Computed values

crystal & space group & functional & CIELAB lightness L* & CIELAB a* (+ red, − green) & color parameter b* & C*$_{ab}$ \\
\hline
hexagonal Dy6FeSb2 & P-62m, No. 189 & r2SCAN+rVV10 & 70 & 2 & 5 & 5 \\
Sc2VIr5B2 & P4/mbm & DFT-r2SCAN & 78 & -1 & 2 & 2 \\
Nb5Ga2As & I4/mcm & DFT-r2SCAN & 77 & 1 & 1 & 2 \\
Ca2Pd4Bi3 & Cmce & DFT-r2SCAN & 76 & 4 & 5 & 6 \\